DFT results

When Ho5Si3C (P63/mcm) is calculated with DFT (r2SCAN), the mean Ho Bader volume is 16.8 Å3, the mean Si Bader volume is 31.2 Å3 and the mean C Bader volume is 16.6 Å3.
We ran DFT (r2SCAN) on AgBiF4 (I41/amd) and found that its mean Ag Bader volume is 18.9 Å3, its mean Bi Bader volume is 16.7 Å3 and its mean F Bader volume is 13.7 Å3.